We ran r²SCAN+rVV10 on V₂Mo₂O₁₁ [R3̄m, no. 166] and found that its relaxation strain of the exfoliated layer is 0.6 %, its centre-to-centre layer separation in the crystal is 8.15 Å and its nearest atom-pair distance across the interlayer gap is 3.11 Å.